Calculations on Au2Al3Pb (P-3m1) with PBEsol yield a net moment of 0.0 μB/atom.